Computed values

Task: estimate the r2SCAN+rVV10 result for orthorhombic AlBS₃ [Cmc2₁] (absolute temperature 600 K).
Answer: κ_ph ∥ a 13 W/m-K, κ_L,b 1.3 W/m-K and lattice thermal conductivity along the c axis 12 W/m-K

Task: estimate the r2SCAN+rVV10 result for In3AsP2 [Cc] (at 300 K).
Answer: κ_ph ∥ a 34 W/m-K, κ_L,b 30 W/m-K and lattice thermal conductivity along the c axis 33 W/m-K

Q: What does r²SCAN give for tetragonal GaNi₂Ti₂Sb [I4̄2d] (absolute temperature 300 K)?
A: The lattice thermal conductivity κ_L is 13 W/m-K, the κ_L (isotopically pure) is 14 W/m-K, the lattice thermal conductivity κ_L for 100 nm grains is 7.2 W/m-K, the lattice contribution to the thermal diffusivity is 5.6 mm²/s, the constant-volume volumetric heat capacity ρc_v is 2.36 MJ/(m³ K) and the heat-capacity-weighted mean anharmonic linewidth relative to frequency (%) is 0.48.

Q: What does r²SCAN give for tetragonal Zn₄TeSe₂S [I4̄2m] (absolute temperature 600 K)?
A: The lattice thermal conductivity κ_L is 5.6 W/m-K, the κ_L (isotopically pure) is 5.6 W/m-K, the lattice thermal conductivity κ_L for 100 nm grains is 3.1 W/m-K, the lattice contribution to the thermal diffusivity is 3.2 mm²/s, the constant-volume volumetric heat capacity ρc_v is 1.76 MJ/(m³ K) and the heat-capacity-weighted mean anharmonic linewidth relative to frequency (%) is 3.1.

Task: estimate the r2SCAN+U result for triclinic Ni₂AgTeO₆ [P1] (absolute temperature 600 K).
Answer: lattice thermal conductivity κ_L 2.7 W/m-K, κ_L (isotopically pure) 2.7 W/m-K, lattice thermal conductivity κ_L for 100 nm grains 2.1 W/m-K, lattice contribution to the thermal diffusivity 0.79 mm²/s, constant-volume volumetric heat capacity ρc_v 3.42 MJ/(m³ K) and heat-capacity-weighted mean anharmonic linewidth relative to frequency (%) 4.9